Simulation summary

rhombohedral Sc2In2Y3N7 [R3m]
functional: r²SCAN
cell volume V (hexagonal axes, 42 atoms): 550.6 Å³

trigonal Na3LaAs2 [P-3m1]
functional: LDA
cell volume V (Z = 1): 135.7 Å³
volume per atom: 22.61 Å³

tetragonal Hf4TiMoSi4 [P4/m]
functional: mBEEF
cell volume V (Z = 1): 164.6 Å³

tetragonal TaAsO5 [P4/nmm]
functional: GGA-PBE
cell volume V (14 atoms): 185.7 Å³
volume per atom: 13.26 Å³

monoclinic Fe(TeO3)F [P2_1/c]
functional: r2SCAN+rVV10
cell volume V: 314.4 Å³
number of formula units Z: 4

monoclinic Mg2CdN2 [C2/m]
functional: HSE06
cell volume V: 290.4 Å³
number of formula units Z: 4

rhombohedral TaNbS4 [R3m]
functional: SCAN+rVV10
cell volume V (hexagonal axes): 346.3 Å³
number of formula units Z: 3

orthorhombic ordered Zn0.25Hg0.75S [Amm2]
functional: r²SCAN
cell volume V: 407.4 Å³
number of atoms in the cell: 16

tetragonal Hg4MnIn2Te8 [I-4m2]
functional: r2SCAN+rVV10
cell volume V (30 atoms): 1026 Å³

cubic Sr2FeH6 [Fm-3m]
functional: GGA-PBEsol
cell volume V: 397.0 Å³
number of formula units Z: 4
volume per atom: 11.03 Å³

orthorhombic GdTiO3
functional: HSE06
cell volume V (20 atoms): 235.8 Å³
volume per atom: 11.79 Å³

orthorhombic AgBaYSe3 [Cmcm]
functional: r²SCAN
cell volume V (Z = 4): 653.5 Å³

tetragonal In2Te3 [I4_1md]
functional: PET-MAD-S 1.6+D3(BJ) (machine-learned potential)
cell volume V (Z = 4): 797.1 Å³
volume per atom: 39.85 Å³

orthorhombic HfPtSi [Pnma]
functional: r²SCAN
cell volume V (Z = 4): 192.0 Å³
volume per atom: 16.00 Å³

monoclinic Ti5Fe2Ru8Sn2Si3 [C2/m]
functional: r2SCAN+rVV10
cell volume V: 544.4 Å³
number of formula units Z: 2

CrB-type YGe [Cmcm]
functional: r²SCAN
cell volume V (8 atoms): 181.8 Å³